{"formula": "Nb1 Pd1 Zr2", "sg": "#123", "xc": "r²SCAN", "stiffness matrix element C11 [GPa]": 178, "stiffness matrix element C12 [GPa]": 138, "stiffness matrix element C13 [GPa]": 104, "stiffness matrix element C33 [GPa]": 182, "stiffness matrix element C44 [GPa]": 54.4, "stiffness matrix element C66 [GPa]": 54.8}
{"formula": "As4 Ga2 Sr3(001) surface", "sg": "#15", "case": "outermost layer a half-occupied layer of Sr, subsurface GaAs", "xc": "r²SCAN+rVV10", "γ_avg [J/m2]": 0.71, "average tensile surface stress (τ11 + τ22)/2 [N/m]": 0.4}
{"formula": "Be1 Se1", "sg": "#164", "xc": "r²SCAN+rVV10", "Vzz at the Be nucleus [×10²¹ V/m²]": 0.10, "Be quadrupolar asymmetry parameter ηQ": 0.00, "unsigned quadrupole coupling constant (QCC) of Be [MHz]": 0.127, "highest ν_NQR(Be) [MHz]": 0.064, "Vzz at the Se nucleus [×10²¹ V/m²]": 0.56, "Se quadrupolar asymmetry parameter ηQ": 0.00}
{"formula": "K2 N2 Si1", "sg": "#72", "xc": "r²SCAN", "mean Bader atomic volume of potassium [Å³]": 19.1, "mean Bader atomic volume of silicon [Å³]": 3.5, "mean Bader atomic volume of nitrogen [Å³]": 20.3}
{"formula": "SrLa2HfO6", "sg": "R3", "xc": "HSE", "mean atomic volume [Å³/atom]": 15.9}
{"formula": "Ba1 Ga4 Pd1 Pt2", "sg": "#166", "xc": "r²SCAN", "bandwidth of hyperbolic dispersion [eV]": 0.00, "avg. Im ε_inter for λ from 800 to 2500 nm": 36}
{"formula": "Cr2 Pd3 Pt5", "sg": "#6", "case": "alternating spin-up and spin-down (001) planes", "xc": "HSE12s", "magnetic moment [Bohr magnetons per atom]": 0.18}
{"formula": "MgTa2Ru3", "sg": "P4/mmm", "xc": "r²SCAN", "mean atomic volume [Å³/atom]": 15.6}
{"formula": "Co2NiIr3", "sg": "Cmmm", "xc": "r²SCAN + spin-orbit coupling", "magnetic anisotropy energy density [MJ/m³]": 6.26, "anisotropy energy E_ani [meV per magnetic atom]": 0.98, "spin-only saturation magnetization μ₀M_s [T]": 0.14}
{"formula": "VO2F", "sg": "P63/m", "xc": "HSE06, on the structure from r²SCAN, of the electrons alone, at long wavelengths", "HSE06 birefringence": 0.340, "index of refraction calculated with HSE06": 1.735}
{"formula": "Fe₄₁Ni₃₀Zr₇B₂₂ amorphous alloy", "xc": "r²SCAN", "remark": "a learned potential made the glass", "harmonic specific heat at 500 K [kJ/(kg K)]": 0.476, "harmonic specific heat at 600 K [kJ/(kg K)]": 0.485}
{"formula": "9R-BaSiO₃", "case": "under biaxial strain of -1.2% in the (11-20) plane", "xc": "GGA-PBEsol", "mean atomic volume [Å³/atom]": 11.5}
{"formula": "stannite-type Cu₂ZnGeTe₄", "xc": "HSE", "theoretical energy gap [eV]": 0.39}
{"formula": "Ba1 In1 Ir1 Zn2", "sg": "#123", "xc": "r²SCAN", "unsigned quadrupole coupling constant (QCC) of Zn [MHz]": 45.4, "highest ν_NQR(Zn) [MHz]": 13.6, "Vzz at the In nucleus [×10²¹ V/m²]": -38.7, "In quadrupolar asymmetry parameter ηQ": 0.00, "unsigned quadrupole coupling constant (QCC) of In [MHz]": 722, "highest ν_NQR(In) [MHz]": 120}
{"formula": "K2 Np1 O5 Rb1", "sg": "#71", "xc": "r²SCAN shifted to the HSE06 gap", "RI (long-wavelength limit)": 1.84, "ε_inf": 3.37, "refractive index at a wavelength of 589 nm": 1.89, "Δn(λ → ∞)": 0.037, "589 nm birefringence": 0.019, "νd": 20}
{"formula": "O3 Sr2 Zn1", "sg": "#62", "xc": "r²SCAN", "rms vibrational amplitude of O in the a direction at 298 K [Å]": 0.086, "root mean square displacement (RMSD) of O along the crystallographic b axis at 298 K [Å]": 0.084, "root mean square atomic displacement (O, ∥ c, 298 K) [Å]": 0.087}
{"formula": "Cu1 Sb1 Sr1", "sg": "#194", "case": "conduction electrons", "xc": "r²SCAN + spin-orbit coupling", "remark": "The undoped crystal's own electrons and holes change the coefficient by 10 μV/K or more up to 10²⁰ per cm³ at 300 K, up to 10²⁰ at 600 K and up to 10²¹ at 900 K, and the second set's often at heavier doping and lower temperature too. Those values, of which some even have their sign reversed, hang on the overlap, and on giving electrons and holes the same relaxation time. r2SCAN can close a real gap. HSE06 gives these bands a gap of 0.23 eV", "thermopower S with 1e+18 carriers/cm³ at 600 K [μV/K]": 6, "thermopower S with 1e+20 carriers/cm³ at 600 K [μV/K]": -124, "thermopower S with 1e+21 carriers/cm³ at 600 K [μV/K]": -148}
{"formula": "Ni5 Pt6 V1", "sg": "#65", "xc": "r²SCAN", "N(EF) with SOC [per eV per atom]": 0.87, "spin-orbit-corrected cohesive energy E_coh [eV/atom]": 5.12}
{"formula": "O7 Ti2 Tl6(3-1-21) surface", "sg": "#148", "xc": "r²SCAN+rVV10", "surface energy per unit area [J/m2]": 0.46}
{"formula": "C7H12Li2O11S", "sg": "P-1", "xc": "HSE", "theoretical energy gap [eV]": 3.74}
{"formula": "Al5 Se8", "sg": "#216", "xc": "r²SCAN", "ωp [eV]": 1.99, "root-mean-square Fermi velocity [×10⁵ m/s]": 2.27, "ρ·λ [×10⁻¹⁶ Ω m²]": 30.1}
{"formula": "YSAG (Y₃Sc₂Al₃O₁₂)", "xc": "PBE0", "theoretical smallest direct band-gap energy Eg,dir [eV]": 6.89, "observed": "band gap = 6.0 eV (garnet, 298 K)"}
{"formula": "Fe6 Ni1 Pt1", "sg": "#225", "case": "under biaxial strain of +0.75% in the (110) plane", "xc": "GGA-PBEsol", "largest on-site spin moment [μ_B]": 2.623, "strain energy Es [meV per atom]": 0.298, "⟨σ∥⟩ (tension positive) [GPa]": 0.475}
{"formula": "N1 Sc2 Sn1", "sg": "#166", "xc": "r²SCAN", "bare conduction-electron plasma energy Ep [eV]": 3.97, "lowest principal unscreened plasma frequency [eV]": 2.12, "lowest-energy plasmon [eV]": 13.84, "localized surface plasmon resonance quality factor −ε1/ε2 at 633 nm": 0.20, "solar absorptance of an opaque sample [%]": 45}